Simulation summary

rhombohedral ScInSe2Te (R3m) by PBE+D3(BJ) => cell volume (hexagonal axes) 387.7 Å³, number of atoms in the cell 15